With PBE, we obtain for ZnLa (Pm-3m) a cell volume (Z = 1) of 54.30 Å³.